Simulation summary

According to PBEsol, on the structure from r2SCAN+U, of the electrons alone, rhombohedral FeAgLi2F6 (R3) has a refractive index in PBEsol of 1.884 and a birefringence in PBEsol of 0.035. At the PBEsol, on the structure from HSE06, of the electrons alone, at long wavelengths level, tetragonal CaSiN2 (I-42d) shows a refractive index in PBEsol of 2.246 and a birefringence in PBEsol of 0.023.